First-principles data

NiTe (F-43m) / r2SCAN+rVV10 / median-to-maximum ratio of the plasma frequencies along the three principal axes: 1